Computed values

r2SCAN predicts that rhombohedral Mn2FeCo3Si2 (R3m, #160) has a total magnetic moment per formula unit of 9.00 μB.